DFT results

Crystal & Symmetry & System & Method & Remark & Result \\
\hline
CaNiO(AsO$_{4}$) & P2$_{1}$2$_{1}$2$_{1}$, no. 19 & - & r²SCAN+U shifted to the HSE06 gap & - & refractive index n$_{a}$ at 589 nm 2.62; n (E ∥ b, λ = 589 nm) 2.11; refractive index n in the crystallographic c direction at λ = 589 nm 2.20 \\
Cu$_{3}$WSe$_{4}$ & P$\bar{4}$3m, no. 215 & - & DFT-r2SCAN & - & CIE L* 64; CIE a* 0.00; yellowness (b*) -6; CIELAB chroma C* 6 \\
ScHfNiIr & F$\bar{4}$3m, no. 216 & - & DFT-r2SCAN & - & ε$_{2}$^inter(0.5 eV) 81; ε$_{2}$^inter(0.75 eV) 59; ε$_{2}$^inter(1 eV) 37; ε$_{2}$^inter(1.25 eV) 21; ε$_{2}$^inter(1.5 eV) 13; ε$_{2}$^inter(2 eV) 10 \\
Na$_{4}$MnGe$_{2}$Se$_{6}$ & C2, no. 5 & - & DFT-r2SCAN & - & average spin moment per Mn atom including induced moments 5 Bohr magnetons \\
Co$_{5}$Zn$_{2}$AlB$_{2}$ & P4/mbm, no. 127 & - & DFT-r2SCAN & - & Co 3d orbital occupancy per atom 8.0; centroid of the occupied Co 3d PDOS (E$_{F}$ = 0) -1.78 eV; Zn 3d orbital occupancy per atom 10; centroid of the occupied Zn 3d PDOS (E$_{F}$ = 0) -7.19 eV; Al 3p orbital occupancy per atom 2.6; centroid of the occupied Al 3p PDOS (E$_{F}$ = 0) -3.92 eV \\
SnAgLa$_{3}$S$_{7}$ & P6$_{3}$ & holes in the valence band & r²SCAN with spin–orbit coupling & - & S at carrier concentration 1e+18 cm⁻³ and T = 300 K 577 μV/K; S at carrier concentration 1e+19 cm⁻³ and T = 300 K 381 μV/K; S at carrier concentration 1e+20 cm⁻³ and T = 300 K 199 μV/K; S at carrier concentration 1e+21 cm⁻³ and T = 300 K 62 μV/K \\
V$_{4}$Mn$_{3}$Ga & Pmmm, no. 47 & - & DFT-r2SCAN & - & atomic volume 13.7 A^3/atom \\
Sc2O2S & P63/mmc & S vacancy & r²SCAN with HSE06 band edges & further charges may be stable & N$_{unpaired}$ (q = +2) 0.00; N$_{unpaired}$ (q = +1) 1; N$_{unpaired}$ (q = 0) 0.00 \\